Computed values

* ScCo6Ge4Si2 (P6/mmm, #191): DFT (PBEsol) frequency of the lowest Γ-point optical mode (negative values denote imaginary frequencies) -120.8 cm^-1
* SnB2TiS6 (R-3, #148): SevenNet-l3i5 (machine-learned potential) frequency of the lowest Γ-point optical mode (negative values denote imaginary frequencies) 26.46 cm^-1